crystal & theory & interface energy [J/m²] \\
\hline
Re/AlP (001) & r2SCAN & 1.41 \\
HfRh/AlGaAs2 (001) & r2SCAN & 0.57 \\